Calculated properties

Cs2PdF5 in P4/mmm by r²SCAN → energy above hull 0.0 meV/atom, cohesive energy 3.61 eV/atom, density 4.40 g/cm³
NbWIr6 in P4/mmm by r²SCAN → interband ε2 (0.5 eV) 12, interband ε2 (0.75 eV) 26, interband ε2 (1 eV) 38, interband ε2 (1.25 eV) 46, interband ε2 (1.5 eV) 41, interband ε2 (2 eV) 46
TlOsH2Br8 in C2/m by r2SCAN+rVV10 → mean Bader basin volume (Tl) 31.8 Å³, mean Bader basin volume (Os) 14.8 Å³, mean Bader basin volume (H) 4.7 Å³, mean Bader basin volume (Br) 34.1 Å³
P21/m MoTe2(001) on P21/c Ba2TiO4(010) by r2SCAN+rVV10 (remark: this method failed a lab check: work of separation) → work of separation 0.285 J/m²
Au2ZnAl in Cm by r²SCAN → mean interband ε2 from 800 to 2500 nm 42
Ga2Se2S in Cc by r²SCAN → powder d 14.6 pm/V, largest d with pump and harmonic polarised alike 24.0 pm/V, Miller ratio 0.101 pm/V
(BixSb1−x)2S3 (x = 0.896) in Pnma, random-alloy phase by HSE → gaps to the conduction edge at other points (near k = (0, 0.26, 0)) 2.08 eV, gaps to the conduction edge at other points (zone-boundary point k = (0, 0, 0.5)) 2.08 eV
EuMg2FeH8 in P-3m1 by r²SCAN → magnetic moment 0.58 μB/atom
Sr3Ir3Si2 in Pnma by r²SCAN → mean Bader charge (Sr) 1.32 e, mean Bader charge (Ir) -1.76 e, mean Bader charge (Si) 0.66 e
SrNiSnGe2 in I4mm by GGA-PBEsol → bulk modulus 77 GPa
ScZn12 in I4/mmm, (110) surface plane, top layer 2 Zn, then 2 Zn and 2 Zn by r²SCAN → work function 4.65 eV
KTi5Se8 in C2/m, (100) surface, ending in Se over Ti by r²SCAN → moment within spheres of topmost atoms (Ti) 0.21 μB
Hf3GeO in Cmcm by r²SCAN → density of states within about 0.2 eV of the Fermi level 0.271 states/eV per atom
K2VCl6 in Pnnm by r2SCAN+U+rVV10 → magnetic moment 0.11 μB/atom
wurtzite BeSe by PET-MAD-S 1.6+D3(BJ) (machine-learned potential) → mean lattice thermal conductivity at 300 K 82.63 W/(m K), lattice thermal conductivity across the c axis at 300 K 83.16 W/(m K), lattice thermal conductivity along the c axis at 300 K 81.58 W/(m K), mean lattice thermal conductivity at 300 K with a single isotope of each element 181.2 W/(m K)
ordered ZnTe0.5Se0.5 in R3m, tellurium antisite on the zinc site (TeZn), Wyckoff position 3a (0, 0, 0) by r2SCAN+rVV10 with HSE06 band edges → emission width at 300 K (electron capture at charge +1) 0.33 eV
Hf3S2Se2Te2 in P3m1 by rVV10 → lowest optical phonon at the zone centre (negative if imaginary) 16.59 cm⁻¹
La11In9Al4 in Cmmm by r²SCAN → plasma frequency 1.37 eV, rms Fermi velocity 1.96 ×10⁵ m/s, resistivity times mean free path 56.5 ×10⁻¹⁶ Ω m², lowest plasma frequency 1.28 eV, highest plasma frequency 1.44 eV, resistivity times mean free path along best axis 53.0 ×10⁻¹⁶ Ω m²
a-In–Sn–O (29.9 at.% In, 8.4 at.% Sn and 61.7 at.% O) by r2SCAN+rVV10 (remark: a learned potential made the glass) → Cahill-Pohl minimum thermal conductivity at 300 K 0.86 W/(m K), Cahill-Pohl minimum thermal conductivity at high temperature 0.95 W/(m K), longitudinal speed of sound 4.84 km/s, transverse speed of sound 2.39 km/s
Zr2Rh5Ga in Pbam by r²SCAN → states at the Fermi level per eV per atom of its element (Zr 4d) 0.21, states at the Fermi level per eV per atom of its element (Rh 4d) 0.67, states at the Fermi level per eV per atom of its element (Ga 4s) 0.019, states at the Fermi level per eV per atom of its element (Ga 4p) 0.21
CaBiO2Cl in P21/m, at 300 K by r²SCAN → lattice thermal conductivity within one 100 nm grain (a) 1.0 W/(m K), lattice thermal conductivity within one 100 nm grain (b) 4.2 W/(m K), lattice thermal conductivity within one 100 nm grain (c) 1.9 W/(m K)
Au2SiS3 in Cc, at the lattice parameters of Au2GeS3 by GW (G0W0@r2SCAN) → calculated band gap 1.80 eV
EuB2H6 in C2/m by r²SCAN → mean Bader charge (Eu) 1.59 e, mean Bader charge (B) 1.18 e, mean Bader charge (H) -0.66 e
Sc2In3NpSe6 in C2/m by r2SCAN+rVV10 → mean Bader basin volume (Sc) 11.1 Å³, mean Bader basin volume (In) 27.7 Å³, mean Bader basin volume (Np) 21.6 Å³, mean Bader basin volume (Se) 31.8 Å³
In3Ga2P2Sb3 in R3m, (11-20) surface plane, thickness t = 6.5 Å by r²SCAN → surface energy 0.48 J/m2
LaAgNb2O7 in I-4m2 by r2SCAN shifted to the HSE06 gap → refractive index at 589 nm (across c) 2.12, refractive index at 589 nm (along c) 2.25
Ir2NiCuAl2 in P4mm, uniaxially strained by -2.4% along [110] by MACE-MPA-0 (machine-learned potential) → volume 12.8 Å³/atom
Pb2TmSbO6 in R-3 by r²SCAN → electron density of states mass 0.91 m_e, effective density of conduction states at 300 K 2.2e+19 per cm³, distance to the next conduction band 1.19 eV, hole mass 1.2 m_e, hole density of states mass 3.2 m_e, effective density of valence states at 300 K 1.4e+20 per cm³
Sr2YCu2AlO7 in Ima2 by r2SCAN and HSE06 → largest longitudinal e 0.59 C/m², largest longitudinal d 2.8 pC/N, largest shear d 4.9 pC/N, size of hydrostatic d 0.3 pC/N, largest longitudinal g 18.5 mV m/N, largest thickness coupling k2 0.9 %
Ba2CaSeO6 in Fm-3m, at the lattice parameters of Ba2SrSeO6 by r²SCAN → mean distance to the nearest neighbour 2.117 Å, mean distance from the Ca site to its 6 nearest neighbours 2.350 Å
NaCoPu2O8 in Cmmm by HSE → calculated band gap 0.05 eV
Sc3AuGe3 in C2/m by r²SCAN → interband ε2 (0.5 eV) 63, interband ε2 (0.75 eV) 53, interband ε2 (1 eV) 26, interband ε2 (1.25 eV) 17, interband ε2 (1.5 eV) 16, interband ε2 (2 eV) 18